Calculated properties

When CsRuAgH6 [Cm] is calculated with DFT-r2SCAN, the energy above hull is 91 meV/atom, the cohesive energy is 2.72 eV/atom and the density is 4.90 g/cm³.
When Br2 Se1 [P4_2/mnm] is calculated with AFQMC on cohesion (against r2SCAN), the correction by AFQMC to the cohesive energy is 0.01 eV per atom.
We ran r2SCAN+U on Mg1 Mn2 O4 [Cm] and found that its Neel temperature is 130 K, its mean field temperature is 210 K, its Curie Weiss temperature is 94 K, its magnon bandwidth is 45 meV, its fastest magnon speed is 3.6 km/s and its slowest magnon speed is 2.3 km/s. As measured, Mg1 Mn2 O4 (spinel) has a Néel temperature of 49 K and a Curie-Weiss temperature of -500 K.
When Cl6 Na1 Sc1 Sr1 [P-31c] is calculated with r2SCAN+rVV10, the electrons per atom (filled shells, Sc 3d) is 1.5, the electrons per atom (filled shells, Cl 3p) is 5.6 and the band centre from the valence band top (filled shells, Cl 3p) is -1.38 eV.
We ran DFT-r2SCAN on Hf2 N1 Ti1 [Immm] and found that its magnetic moment is 0.00 μB/atom.
When CeIrSi2 [Cmcm] is calculated with DFT-r2SCAN, the log moment slope with log volume is 3.09 and the hydrostatic bulk modulus is 125 GPa.
When Au1 Hf5 Rh6 [Immm] is calculated with DFT-r2SCAN, the volume is 16.8 Å³/atom.
We ran r2SCAN+rVV10 on As2 Ca1 Ce1 [R-3m] and found that its mean Bader charge (Ca) is 1.44 e, its mean Bader charge (Ce) is 1.66 e and its mean Bader charge (As) is -1.55 e.
When the (120) surface of Y4Mo4O11 [Pbam] is calculated with DFT-r2SCAN (remark: may be polar), the surface energy is 1.97 J/m2.
When Sr2Au3GaSn4 [P-4m2] is calculated with DFT-r2SCAN, the volume is 25.1 Å³/atom.
When the (0001) surface plane of Ir2 La1 O6 [P-31m] is calculated with DFT-r2SCAN (remark: may be polar), the surface energy is 1.09 J/m2.
When Sn5 Sr1 Te6 [C2/m] is calculated with DFT-PBEsol, the volume is 32.0 Å³/atom.
We ran r2SCAN shifted to the HSE06 gap on hilgardite-type Ba2B5O9Cl and found that its onset of direct absorption at 1 per μm is 7.56 eV, its calculated onset above band gap is 0.59 eV, its onset of direct absorption at 10 per μm is 8.27 eV, its direct absorption at 589 nm is 0.00 per μm and its efficiency of an ideal solar cell 0.5 μm thick by direct absorption is 0.0 %.
We ran r2SCAN+rVV10 on La8 P3 Se1 Te4 [R-3m] and found that its elastic constant (C11) is 115 GPa, its elastic constant (C12) is 34.2 GPa, its elastic constant (C13) is 52.2 GPa, its elastic constant (C33) is 101 GPa, its elastic constant (C44) is 55.4 GPa and its elastic constant (C14) is -23.4 GPa.
We ran the Bethe-Salpeter equation for an X-ray absorption spectrum (on r2SCAN's bands) on ordered CdSe0.25S0.75 [Pmn2_1] (remark: at one of S's 2 sites) and found that its cross-section at the first peak of the S K edge by the Bethe-Salpeter equation is 0.28 Mb.
We ran DFT-r2SCAN on ordered Ta0.5Nb0.5C [P6_3/mmc] and found that its density is 11.09 g/cm³, its energy above competing phases is -12 meV/atom, its cohesive energy is 8.09 eV/atom and its states at Fermi level is 0.17 per eV per atom.